* Ni₃Sn₂ with Ag substituted for 4 of the 12 Ni atoms and Zn for 1 of the 8 Sn atoms: DFT (r2SCAN) (remark: it fails the test of stability) volume change on forming from the elements -8.62 %, heat of formation -0.129 eV/atom, energy above competing phases 0.088 eV/atom
* MoAs2 (space group P21): PBEsol+DMFT electronic heat capacity coefficient γ 1.746 mJ/(mol K²)
* YAsTe (space group Pnma): r2SCAN+rVV10 vibrational entropy (50 K) 12.0 J/(mol K), vibrational entropy (100 K) 40.8 J/(mol K), vibrational entropy (200 K) 84.3 J/(mol K), vibrational entropy (298 K) 112.5 J/(mol K), vibrational entropy (600 K) 163.8 J/(mol K), vibrational entropy (1000 K) 201.6 J/(mol K)
* Nb₃Te₂ (space group I4/mmm): a learned potential, harmonic, at constant volume, without any electrons' part, on a structure that the potential relaxed and DFT didn't harmonic heat capacity at 298 K by a learned potential 119.0 J/(mol K)
* La₈Mg₂Ag (space group C2/m): DFT (r2SCAN) energy above hull 50 meV/atom, cohesive energy 3.49 eV/atom, states at Fermi level 1.14 per eV per atom, unenhanced Sommerfeld coefficient 29.6 mJ/(mol K²), density 5.69 g/cm³
* RhCoCuAl3 (space group Amm2): PBEsol+DMFT electronic heat capacity coefficient γ 9.528 mJ/(mol K²)
* CaMn₃O₆ (space group Cmc2₁): r2SCAN+U energy above hull 112 meV/atom, states at Fermi level 0.13 per eV per atom, unenhanced Sommerfeld coefficient 3.1 mJ/(mol K²), density 4.35 g/cm³
* LaScPd₂Ga₂, (10-10)-oriented slab, t ≈ 12 Å, outermost Ga atoms replaced with Zn: PBEsol+DMFT electronic heat capacity coefficient γ 9.978 mJ/(mol K²)
* NiAs-type niobium monosulfide (NbS), uniaxially strained by +3% along [1-100]: PBEsol+DMFT electronic heat capacity coefficient γ 3.736 mJ/(mol K²)
* Sc₄ZrCu (space group P4/mmm): DFT (r2SCAN) energy above hull 64 meV/atom, cohesive energy 4.33 eV/atom, states at Fermi level 1.21 per eV per atom, unenhanced Sommerfeld coefficient 17.16 mJ/(mol K²), density 4.18 g/cm³
* Ba₂Sb₂As (space group Immm): r2SCAN+rVV10 energy above hull 125 meV/atom, cohesive energy 3.58 eV/atom, states at Fermi level 0.40 per eV per atom, unenhanced Sommerfeld coefficient 4.75 mJ/(mol K²), density 5.86 g/cm³, formation energy with spin-orbit coupling -0.967 eV/atom
* Ga₃As₂Sb (space group P3m1): PET-OMAD-S (machine-learned potential) lowest optical phonon at the zone centre (negative if imaginary) 46.70 cm⁻¹, mean linear thermal expansion coefficient at 300 K 5.605 10⁻⁶/K, thermal expansion coefficient across the c axis at 300 K 6.545 10⁻⁶/K, thermal expansion coefficient along the c axis at 300 K 3.724 10⁻⁶/K, mean Grüneisen parameter at 300 K 0.595, heat capacity at constant pressure at 300 K 141.60 J/(mol K)
* tantalum nickel sulfide (Ta₂NiS₅) (space group Cmcm): r2SCAN+rVV10 energy above hull 1 meV/atom, cohesive energy 5.69 eV/atom, states at Fermi level 0.10 per eV per atom, unenhanced Sommerfeld coefficient 1.92 mJ/(mol K²), density 6.12 g/cm³, formation energy with spin-orbit coupling -1.061 eV/atom
* Tb2TiO5 (space group Pnma): DFT (r2SCAN) isochoric heat capacity (50 K) 24.0 J/(mol K), isochoric heat capacity (100 K) 64.0 J/(mol K), isochoric heat capacity (200 K) 124.0 J/(mol K), isochoric heat capacity (298 K) 154.4 J/(mol K), isochoric heat capacity (600 K) 185.6 J/(mol K), isochoric heat capacity (1000 K) 194.4 J/(mol K)
* InAl2Sb3 (space group Imm2): DFT (PBEsol) lowest optical phonon at the zone centre (negative if imaginary) 47.83 cm⁻¹, mean linear thermal expansion coefficient at 300 K 4.280 10⁻⁶/K, mean Grüneisen parameter at 300 K 0.514, heat capacity at constant pressure at 300 K 139.86 J/(mol K), entropy at 298.15 K 222.06 J/(mol K)
* Hf₅Si₃ (space group P6₃/mcm): DFT (r2SCAN) vibrational entropy (50 K) 24.0 J/(mol K), vibrational entropy (100 K) 82.4 J/(mol K), vibrational entropy (200 K) 180.8 J/(mol K), vibrational entropy (298 K) 251.2 J/(mol K), vibrational entropy (600 K) 384.0 J/(mol K), vibrational entropy (1000 K) 484.8 J/(mol K)
* WV₃S₄Se₂Te₂ (space group P3m1): PBEsol+DMFT electronic heat capacity coefficient γ 55.60 mJ/(mol K²)
* BaBi₄Cu₃O₁₂ (space group Im-3): r2SCAN+U energy above hull 68 meV/atom, states at Fermi level 0.12 per eV per atom, unenhanced Sommerfeld coefficient 5.4 mJ/(mol K²), density 8.31 g/cm³, formation energy with spin-orbit coupling -1.150 eV/atom
* RhIrZnSn (space group F-43m): DFT (r2SCAN) energy above hull 46 meV/atom, cohesive energy 4.67 eV/atom, states at Fermi level 0.52 per eV per atom, unenhanced Sommerfeld coefficient 4.88 mJ/(mol K²), density 13.17 g/cm³, formation energy with spin-orbit coupling -0.334 eV/atom
* Zr₅In₃Ga (space group P6₃/mcm): DFT (r2SCAN) energy above hull 0.0 meV/atom, cohesive energy 4.76 eV/atom, states at Fermi level 0.70 per eV per atom, unenhanced Sommerfeld coefficient 14.76 mJ/(mol K²), density 7.38 g/cm³
* BaMnSe₂ (space group P2₁/c): r2SCAN+rVV10 isochoric heat capacity (50 K) 44.4 J/(mol K), isochoric heat capacity (100 K) 75.6 J/(mol K), isochoric heat capacity (200 K) 92.4 J/(mol K), isochoric heat capacity (298 K) 96.4 J/(mol K), isochoric heat capacity (600 K) 98.8 J/(mol K), isochoric heat capacity (1000 K) 99.6 J/(mol K)
* ordered TaW₀.₅Mo₀.₅ (space group P4/mmm), (110)-oriented surface, 4.5 Å thick film: PBEsol+DMFT electronic heat capacity coefficient γ 7.240 mJ/(mol K²)
* ordered BaS₀.₅Te₀.₅ (space group R-3m): DFT (r2SCAN) lowest optical phonon at the zone centre (negative if imaginary) 70.34 cm⁻¹, mean linear thermal expansion coefficient at 300 K 13.79 10⁻⁶/K, mean Grüneisen parameter at 300 K 1.439, heat capacity at constant pressure at 300 K 49.60 J/(mol K), entropy at 298.15 K 89.90 J/(mol K)
* Sr₄MnP₄ (space group P4₂/nmc): r2SCAN+rVV10 energy above hull 90 meV/atom, cohesive energy 3.95 eV/atom, states at Fermi level 0.27 per eV per atom, unenhanced Sommerfeld coefficient 5.67 mJ/(mol K²), density 3.64 g/cm³